r2SCAN+U predicts that F2LiO2V (space group P2/c, #13) has a first-step Li extraction capacity of 105 mAh/g and a Q_red (first step, Li uptake) of 63 mAh/g.

r2SCAN meta-GGA predicts that Li3NbO4 (space group Pmn21, #31) has a first-step Li extraction capacity of 302 mAh/g and a Q_red (first step, Li uptake) of 60 mAh/g.